Computed values

[r2SCAN+rVV10 with HSE06 band edges] tetragonal YSi2(001) contact to stannite-type Ag2ZnSnS4(001) (remark: this method failed a lab check: a barrier's change between two metals on one substrate): electron barrier = 0.57 eV, hole barrier = 0.75 eV
[r2SCAN+rVV10 with HSE06 band edges] Fm-3m ThN(100) on Pm-3m PbTiO3(100) (remark: this method failed a lab check: a barrier's change between two metals on one substrate): electron barrier = 0.167 eV, hole barrier = 2.54 eV
[r2SCAN+rVV10 with HSE06 band edges] cubic CoSi(100) contact to cubic KCl(100) (remark: this method failed a lab check: a barrier's change between two metals on one substrate): electron barrier = 2.03 eV, hole barrier = 4.56 eV
[r2SCAN with HSE06 band edges] ScRe2/AlGaN2(000-1) (remark: this method failed its lab check): electron barrier = 0.36 eV, hole barrier = 3.82 eV
[r2SCAN with hybrid band edges] Zn0.8Si0.2O0.87N0.22/GaN (remark: a learned potential made the glass; this method failed a lab check: barrier for electrons): electron barrier = 0.529 eV
[r2SCAN with hybrid band edges] amorphous Nb0.7B0.3O2.2 on GaN (remark: a learned potential made the glass; this method failed a lab check: barrier for electrons): electron barrier = 0.746 eV
[r2SCAN+rVV10 with HSE06 band edges] body-centered cubic Nb(100) contact to orthorhombic ZnGeN2(010) (remark: this method failed a lab check: a barrier's change between two metals on one substrate): electron barrier = 0.91 eV, hole barrier = 2.35 eV
[r2SCAN+rVV10 with HSE06 band edges] Pm-3m YAg(100) on R-3c ScBO3(10-14) (remark: this method failed a lab check: a barrier's change between two metals on one substrate): electron barrier = 0.82 eV, hole barrier = 5.50 eV
[r2SCAN+rVV10 with HSE06 band edges] D03-ordered Fe3Al(111) contact to vacancy-ordered double perovskite Cs2ZrCl6(111) (remark: this method failed a lab check: a barrier's change between two metals on one substrate): electron barrier = 0.58 eV, hole barrier = 4.34 eV
[r2SCAN+rVV10 with HSE06 band edges] Au(111) on HfO2(210) (polar orthorhombic hafnia structure): electron barrier = 3.37 eV [experiment: Au on HfO2: Schottky barrier for electrons 3.7 eV (ALD film on (100) Si, internal photoemission)]
[r2SCAN+rVV10 with HSE06 band edges] fcc Cu(100) contact to monoclinic Al2O3(100) (remark: this method failed a lab check: a barrier's change between two metals on one substrate): electron barrier = 2.55 eV, hole barrier = 4.08 eV [experiment: Cu on Al2O3 (amorphous): Schottky barrier for electrons 3.6 eV (ALD film on (100) Si, not crystallized, internal photoemission)]
[r2SCAN+rVV10 with HSE06 band edges] cubic Ir(100) contact to tetragonal AlInAs2(001) [zincblende (100)] (remark: this method failed a lab check: a barrier's change between two metals on one substrate): electron barrier = 0.445 eV, hole barrier = 0.954 eV